Simulation summary

CoAgSnGe2 (P21) by DFT (r2SCAN) => density 7.13 g/cm³, energy above competing phases 97 meV/atom, cohesive energy 3.67 eV/atom, states at Fermi level 0.17 per eV per atom
glassy Ge31Se63Te6 by r2SCAN+rVV10 (remark: a learned potential made the glass) => density 4.221 g/cm³, Young's modulus 15.139 GPa, mean coordination 2.623, mean bond length 2.402 Å, formation energy -0.167 eV/atom
Sc2HfWReOs3 (R3m) by DFT (r2SCAN) => density 15.49 g/cm³, cohesive energy 7.21 eV/atom, states at Fermi level 0.446 per eV per atom
amorphous Sn66Al28In6 oxide by r2SCAN+rVV10 (remark: a learned potential made the glass) => density 5.853 g/cm³, Young's modulus 131.047 GPa, mean coordination of the cations 5.552, mean bond length 2.015 Å, formation energy -2.101 eV/atom